Calculated properties

formula & space group & system & method & frequency of the lowest Γ-point optical mode (negative values denote imaginary frequencies) [1/cm] \\
\hline
B$_2$NP & Pmn2$_1$ & P = 6 GPa & DFT-PBEsol & 205.6 \\
RbSnAs & R3m & - & hybrid DFT (HSE06) & 58.58 \\
KPbIrH$_6$ & F-43m & - & hybrid DFT (HSE06) & 44.34 \\
IrAg$_2$CuAl$_4$ & P3m1 & +1.6% strain along the [11-20] axis, no transverse cell relaxation & DFT-PBEsol & 35.61 \\